Calculated properties

Formula  Space group  System  Functional  Electronic heat capacity coefficient γ [mJ/(mol K²)]  measured
TiTa2Te4  C2/m  -  PBEsol+DMFT  23.996  -
Cu2ZnVS4  I-4  -  PBEsol+DMFT  34.216  -
Zr2CoNi  P21/m  (100) slab, d_slab = 9.8 Å  PBEsol+DMFT  7.804  -
NbWGeC3  P3m1  -  PBEsol+DMFT  5.982  -
B2 CoGa  Pm-3m  under uniaxial strain of +2% in the [001] direction  PBEsol+DMFT  4.818  -
RuPd2Au6  Immm  -  PBEsol+DMFT  46.359  -
ScTi2BiO6  I4mm  -  PBEsol+DMFT  72.85  -
Co4PtNi4  I4/mmm  +1.2% uniaxial strain along [100]  PBEsol+DMFT  216.09  -
V4N2AsSb  P-6m2  using the Ti4N2AsSb cell parameters  PBEsol+DMFT  34.984  -
AgTiTe2  Cm  -  PBEsol+DMFT  13.380  -
PdIrGe2  Pmc21  -  PBEsol+DMFT  1.728  -
A15 V3Ir  -  -  PBEsol+DMFT  7.704  -
B19 NbPt  -  [010]–[001] shear strain: +5.4%  PBEsol+DMFT  4.272  -
Fe2PdAl3  P-3m1  -  PBEsol+DMFT  7.746  -
TaNbMn  Imma  -  PBEsol+DMFT  21.516  -
Ni2SeTe2  P-1  -  PBEsol+DMFT  8.180  -
V4GaAlN2  P-6m2  -  PBEsol+DMFT  16.936  -
GdCo2Si2  P4/mmm  using the GdIr2Si2 cell parameters  PBEsol+DMFT  17.140  -
IrRh4  -  film with its surfaces parallel to the (110) planes, ~8 Å thick ({210} of the parent cubic lattice), outermost Rh replaced by Pt  PBEsol+DMFT  16.890  -
beta-MoGe2  I4/mmm  -1.5% uniaxial strain along [100]  PBEsol+DMFT  1.695  -
PrCrO4  I41/amd  (110) surface, 5.1 Å film  PBEsol+DMFT  38.718  -
Mo2Si  I4/mcm  -  PBEsol+DMFT  5.955  -
Mg4RhAu  P2/m  -  PBEsol+DMFT  5.466  -
face-centered cubic Ni  -  uniaxially strained by +1.5% along [111], zero transverse strain  PBEsol+DMFT  24.12  unstrained Ni (fcc, Fm-3m): Sommerfeld coefficient = 7.28 mJ/(mol K²) (specific heat)
Ta3WCo2  Fmm2  (001)-plane biaxial strain: -0.75%  PBEsol+DMFT  12.918  -
HfNbCGe  P-3m1  on the lattice of HfNbCSn  PBEsol+DMFT  3.188  -
MgCuS2  P3m1  (11-20) slab, d_slab = 7.6 Å  PBEsol+DMFT  3.576  -
Ti3TaMo8  Immm  (001) slab, d_slab = 4.8 Å  PBEsol+DMFT  56.08  -
Mg2NbO3  P-3m1  -  PBEsol+DMFT  2.832  -
CoFe  C2/m  (001)-plane biaxial strain: -1.5%  PBEsol+DMFT  13.126  -
Ni2Al3  I4/mmm  under uniaxial strain of +1.2% in the [100] direction  PBEsol+DMFT  3.105  -
HfTi2AlN  Cmcm  -  PBEsol+DMFT  6.675  -